Simulation summary

Compound & Symmetry & Case & Method & Result \\
\hline
Bi$_4$Te$_3$Se$_3$ & No. 160 & valence-band holes & HSE06 + spin-orbit coupling & thermopower S with 1e+19 carriers/cm³ at 600 K 146 μV/K; thermopower S with 1e+20 carriers/cm³ at 600 K 180 μV/K; thermopower S with 1e+21 carriers/cm³ at 600 K 56 μV/K \\
BeCdSi$_2$P$_4$ & No. 82 & electrons as charge carriers & r2SCAN + spin-orbit coupling & thermopower S with 1e+18 carriers/cm³ at 600 K -612 μV/K; thermopower S with 1e+19 carriers/cm³ at 600 K -415 μV/K; thermopower S with 1e+20 carriers/cm³ at 600 K -226 μV/K; thermopower S with 1e+21 carriers/cm³ at 600 K -86 μV/K \\